| Compound | Symmetry | Method | Result | measured |
|---|---|---|---|---|
| AgBiSF2 | Cmcm | r2SCAN shifted to the HSE06 gap | refractive index in the long-wavelength limit 2.22; ε_inf 4.92; index of refraction n for 589 nm light 2.32; birefringence Δn at long wavelengths 0.188; double refraction for 589 nm light 0.238; Abbe coefficient 15 | - |
| AgGa(SO4)2 | C2/m | r2SCAN shifted to the HSE06 gap | refractive index in the long-wavelength limit 1.67; ε_inf 2.80; index of refraction n for 589 nm light 1.69; birefringence Δn at long wavelengths 0.030; double refraction for 589 nm light 0.032; Abbe coefficient 70 | - |
| trigonal radium iridium hydride (Ra3Ir2H12) | P-3m1 | r2SCAN shifted to the HSE06 gap+SOC | refractive index in the long-wavelength limit 1.98; ε_inf 3.92; index of refraction n for 589 nm light 2.03; birefringence Δn at long wavelengths 0.014; double refraction for 589 nm light 0.014; Abbe coefficient 27 | - |
| orthorhombic KP4N7 | Pnma | r2SCAN shifted to the HSE06 gap | refractive index in the long-wavelength limit 1.93; ε_inf 3.74; index of refraction n for 589 nm light 1.96; birefringence Δn at long wavelengths 0.038; double refraction for 589 nm light 0.041; Abbe coefficient 48 | - |
| K2CdZn2O4 | C2/m | r2SCAN shifted to the HSE06 gap | refractive index in the long-wavelength limit 1.87; ε_inf 3.49; index of refraction n for 589 nm light 1.93; birefringence Δn at long wavelengths 0.074; double refraction for 589 nm light 0.090; photon energy at which the direct absorption coefficient reaches 1 μm⁻¹ 3.22 eV | - |
| triclinic cesium indium bromide (CsInBr3) | P-1 | r2SCAN+rVV10 shifted to the HSE06 gap | refractive index in the long-wavelength limit 1.81; ε_inf 3.28; index of refraction n for 589 nm light 1.88; birefringence Δn at long wavelengths 0.072; double refraction for 589 nm light 0.114; Abbe coefficient 16 | - |
| Ag3BiSb2S6 | P-1 | r2SCAN shifted to the HSE06 gap+SOC | refractive index in the long-wavelength limit 3.18; ε_inf 10.1; index of refraction n for 589 nm light 4.00; birefringence Δn at long wavelengths 0.149; double refraction for 589 nm light 0.397; photon energy at which the direct absorption coefficient reaches 1 μm⁻¹ 1.71 eV | - |
| monoclinic NaFe3(SO4)2(OH)6 | C2 | r2SCAN+U shifted to the HSE06 gap | refractive index in the long-wavelength limit 1.76; ε_inf 3.09; index of refraction n for 589 nm light 1.80; birefringence Δn at long wavelengths 0.062; double refraction for 589 nm light 0.079; Abbe coefficient 22 | NaFe3(SO4)2(OH)6 (natrojarosite, R-3m): refractive index = 1.832 (at 589 nm, in the basal plane) |
| triclinic C8H10N2O4 | P-1 | r2SCAN+rVV10 shifted to the HSE06 gap | refractive index in the long-wavelength limit 1.71; ε_inf 2.93; index of refraction n for 589 nm light 1.74; birefringence Δn at long wavelengths 0.332; double refraction for 589 nm light 0.362; Abbe coefficient 31 | - |
| monoclinic RaCm2F8 | C2/m | r2SCAN shifted to the HSE06 gap | refractive index in the long-wavelength limit 1.59; ε_inf 2.54; index of refraction n for 589 nm light 1.60; birefringence Δn at long wavelengths 0.016; double refraction for 589 nm light 0.017; Abbe coefficient 95 | - |
| monoclinic CaMgSi2O6 (calcium magnesium metasilicate) | C2/c | r2SCAN shifted to the HSE06 gap | refractive index in the long-wavelength limit 1.60; ε_inf 2.56; index of refraction n for 589 nm light 1.61; birefringence Δn at long wavelengths 0.017; double refraction for 589 nm light 0.017; Abbe coefficient 73 | refractive index = 1.69 (diopside, single crystal, at 589 nm, mean of principal indices), size of the birefringence = 0.029 (diopside, single crystal, natural gem mineral) |
| trigonal lead uranium chloride (PbUCl6) | P-31c | r2SCAN+U shifted to the HSE06 gap | refractive index in the long-wavelength limit 1.86; ε_inf 3.45; index of refraction n for 589 nm light 1.91; birefringence Δn at long wavelengths 0.014; double refraction for 589 nm light 0.016; Abbe coefficient 24 | - |
| monoclinic Cs5N2I4 | P2/m | r2SCAN+rVV10 shifted to the HSE06 gap | refractive index in the long-wavelength limit 1.75; ε_inf 3.08; index of refraction n for 589 nm light 1.81; birefringence Δn at long wavelengths 0.071 | - |
| triclinic Sn(SCN)2 (tin(II) thiocyanate) | P-1 | r2SCAN+rVV10 shifted to the HSE06 gap | refractive index in the long-wavelength limit 2.23; ε_inf 4.95; index of refraction n for 589 nm light 2.37; birefringence Δn at long wavelengths 0.531; double refraction for 589 nm light 0.694; Abbe coefficient 10 | - |
| K3Bi2ScS6 | C2/m | r2SCAN+rVV10 shifted to the HSE06 gap | refractive index in the long-wavelength limit 2.61; ε_inf 6.80; index of refraction n for 589 nm light 2.87; birefringence Δn at long wavelengths 0.294; double refraction for 589 nm light 0.440; photon energy at which the direct absorption coefficient reaches 1 μm⁻¹ 3.13 eV | - |
| monoclinic barium rhodium sulfide (BaRh4S8) | C2/m | r2SCAN shifted to the HSE06 gap | refractive index in the long-wavelength limit 3.48; ε_inf 12.1; index of refraction n for 589 nm light 4.61; birefringence Δn at long wavelengths 0.109; double refraction for 589 nm light 0.185; photon energy at which the direct absorption coefficient reaches 1 μm⁻¹ 1.95 eV | - |